Calculated properties

[r2SCAN] LaAgO3 (space group Pbcm): heat capacity per unit mass at constant volume and 298 K = 0.345 J/g·K
[r2SCAN+rVV10] BaCu2Te2 (space group No. 62): heat capacity per unit mass at constant volume and 298 K = 0.234 J/g·K
[r2SCAN+U] CaTi2O4 (space group No. 63): heat capacity per unit mass at constant volume and 298 K = 0.675 J/g·K
[r2SCAN+U] BiMnVO5 (space group P-1): heat capacity per unit mass at constant volume and 298 K = 0.392 J/g·K